Simulation summary

With r²SCAN, we obtain for triclinic AgBi6O4(AsO4)4 (No. 2) a volume of 14 Å³ per atom. With r²SCAN, we obtain for rhombohedral K2LuTlI6 (No. 146) a lowest zone-centre optic mode frequency (negative when imaginary) of 28.97 1/cm, an average high-frequency dielectric constant of 3.513, a polarization-averaged long-wavelength refractive index of 1.874 and a double refraction (ne − no) of 0.003. With r²SCAN, we obtain for antiperovskite Mn3AgN an ωp of 2.71 eV, an RMS Fermi velocity of 3.83 ×10⁵ m/s, a product of electrical resistivity ρ and carrier mean free path λ of 29.3 ×10⁻¹⁶ Ω m² and a current spin polarisation P of 55 %. Calculations on hexagonal ScZrAu2Ga2 (No. 187) with r²SCAN yield a D(EF) of 0.63 per eV per atom. With r²SCAN + SOC, we obtain for holes in SrAlO(BO3) (Pccn) (remark: The holes are so heavy that they may hop rather than move in bands, which the calculation assumes) a maximum S²σ/τ at 600 K of 8.6 ×10¹⁰ W/(m K² s) and a maximum S²σ/τ at 900 K of 7.5 ×10¹⁰ W/(m K² s). Calculations on orthorhombic Ca3LaGa2 (No. 26) with r²SCAN yield a reflectance at 450 nm of 49 %, a reflectance at 550 nm of 55 %, a reflectance at 633 nm of 59 % and a reflectance at 650 nm of 58 %. With r²SCAN, we obtain for MgAg3Ga2 (Cmmm) a width of the photon-energy range with hyperbolic dispersion of 0.00 eV and an avg. Im ε_inter for λ from 800 to 2500 nm of 35. Calculations on triclinic MnTi5Te10 (No. 2) with r²SCAN+rVV10 yield a C11 of 86.5 GPa, a C12 of 21.5 GPa, a C13 of 23.2 GPa, a C22 of 60.5 GPa, a C23 of 18.6 GPa and a C33 of 80.3 GPa. Calculations on tetragonal SrMg2V2O8 (No. 110) with r²SCAN yield an electron polaron coupling constant α of 8.93, a hole Fröhlich parameter αh of 9.96 and an effective LO phonon energy ħω_LO of 49 meV. Calculations on Pd3CoAg2 (P4/mmm) with GGA-PBEsol yield a mean density of states in a window of roughly ±0.4 eV centred on EF of 0.777 states/eV per atom, an electron spin polarization in an energy window around EF of -49.00 %, a max. Γ phonon freq. (computed cell) of 239.9 1/cm and a maximum site-projected spin moment of 2.042 μ_B. Calculations on K2ZnSnSeTe3 (Cm) with MACE-MPA-0 (machine-learned potential) (remark: without LO-TO splitting) yield an ω_max(Γ) of 186 1/cm. Calculations on orthorhombic ruthenium diboride with r²SCAN yield a reflectance at 450 nm of 35 %, a reflectance at 550 nm of 46 %, a reflectance at 633 nm of 48 % and a reflectance at 650 nm of 49 %. Calculations on Hf substituting for In in In2GaAs2Sb (I-4m2) (1 in 10) with MS-PBEl (remark: doubtful: it includes the strain energy of another functional's geometry) yield a substitution energy of 0.8 eV. With r²SCAN+U ΔSCF, scaled to measurement, we obtain for Li2SrO2 (Pnma) an est. first 4f-to-5d transition energy of Ce(III) in absorption of 3.00 eV. With r²SCAN, we obtain for orthorhombic CaPd2Ga (No. 62) a volume of 19 Å³ per atom. Calculations on monoclinic Na2Tl(CO3)(PO4) (No. 11) with HSE yield a calculated electronic band gap of 3.0 eV. When Lu2SiO5 (monoclinic C, C2/c) is measured, the thermal conductivity is 5.3 W/(m K) (single crystal). With Boltzmann equation in r²SCAN, we obtain for Lu2SiO5 (P21/c) a wave-like tunneling fraction of the lattice thermal conductivity at room temperature from the Boltzmann transport equation with r2SCAN of 10.93 %, a r2SCAN Boltzmann-transport lattice thermal conductivity anisotropy (highest/lowest direction) at room temperature of 1.63, a smallest eigenvalue of the κL tensor at room temperature (r2SCAN-BTE) of 2.67 W/(m K), a r2SCAN BTE mode-averaged phonon linewidth normalized by frequency at room temperature of 2.00 % and a Tr(κL)/3 (r2SCAN, T = 300 K) of 3.6 W/(m K). Calculations on AlPSe4 (P222) with r²SCAN+rVV10 yield an E above hull of 31 meV per atom, a cohesive energy of 3.46 eV per atom and a crystal density of 3.66 g cm⁻³. Calculations on HfNiCuAl (P63mc) with r²SCAN yield an electric field gradient Vzz at Hf of -15.7 ×10²¹ V/m², an EFG asymmetry parameter η at the Hf site of 0.00, an unsigned quadrupole coupling constant (QCC) of Hf of 1282 MHz, a highest nuclear quadrupole resonance frequency of hafnium of 275 MHz, an electric field gradient Vzz at Ni of 0.25 ×10²¹ V/m² and an EFG asymmetry parameter η at the Ni site of 0.00. With r²SCAN+U+rVV10, we obtain for rhombohedral Na2PbVCl6 (No. 146) a volume of 25 Å³ per atom. With r²SCAN, we obtain for tetragonal Zr8Ru3Zn (No. 123) a volume of 19 Å³ per atom. With GGA-PBEsol, we obtain for orthorhombic Zr3CoC3 (No. 47) a volume of 13 Å³ per atom. Calculations on β-Sn2P2O7 (P-1) with r²SCAN yield a minimum phosphorus–oxygen bond distance d_min of 1.51 Å and a minimum tin–oxygen bond distance d_min of 2.11 Å. Experimentally, RbI (Fm-3m) has a zone-centre LO phonon of 3.1513 THz. Calculations on rock salt rubidium iodide with r²SCAN+rVV10 yield a highest Γ phonon frequency (with NAC) of 107 1/cm and a LO(Γ) frequency of 107 1/cm. With r²SCAN, we obtain for tetragonal Cu2GeSiAs4 (No. 82) an electric field gradient Vzz at As of 11.8 ×10²¹ V/m², an EFG asymmetry parameter η at the As site of 0.96, an unsigned quadrupole coupling constant (QCC) of As of 88.8 MHz and a highest nuclear quadrupole resonance frequency of arsenic of 50.8 MHz. Calculations on Rb2NaNbSe4 (Fddd) with r²SCAN+rVV10 yield an electric field gradient Vzz at Se of -1.31 ×10²¹ V/m² and an EFG asymmetry parameter η at the Se site of 0.86. Calculations on neutral V_Ag (next to 4 Te) in tetragonal AuAg5Te8 (No. 82) (28-atom simulation cell, with respect to the elemental phases) with r²SCAN yield a formation energy E_f of 0.4 eV. With r²SCAN, we obtain for Ta2Ru3Pt3 (Pmmm) a D(EF) of 0.41 per eV per atom. With r²SCAN+rVV10, we obtain for orthorhombic Zr2Sb2S7 (No. 44) a me* (DOS) of 2.0 m_e, a 300 K effective density of conduction-band states NC of 7e+19 per cm³, a CB1–CB2 separation of 0.69 eV, a hole mass of 1.4 m_e, a hole DOS mass mdh of 2.4 m_e and an effective density of states in the valence band at room temperature of 9.5e+19 per cm³. Experiment gives Au (Fm-3m) an activation energy of diffusion of 168 kJ/mol (for Ag). Calculations on Ag migration by the vacancy mechanism in Au (Fm-3m) (fcc, on Au's site, paired with a vacancy of Au) with r²SCAN yield an E_mig for 3D diffusion of 0.54 eV, a peak energy of the highest guest-atom jump of 0.54 eV, a diffusion activation energy Q of 1.01 eV, an energy required to form a vacancy of 0.46 eV and an impurity-vacancy binding energy (positive for attraction) of -0.01 eV. With r²SCAN, we obtain for tetragonal BaPt4Sn2 (No. 140) a D(EF) of 0.43 per eV per atom. With PET-OMat-S (machine-learned potential), we obtain for tetragonal Nb2Ge3 (No. 139) a compression modulus of 133 GPa.